First-principles data

Within r²SCAN + SOC, Co6Zn2CN (space group P4/mmm) is found to have a magnetic hardness parameter of 0.28 and a spin magnetisation of 0.73 T.
orthorhombic Au₃Mn (space group Pmmn, No. 59) was studied in r²SCAN + SOC, where its magnetic hardness parameter equals 0.85, its bound on the energy product equals 117 kJ/m³ and its spin magnetisation equals 0.77 T.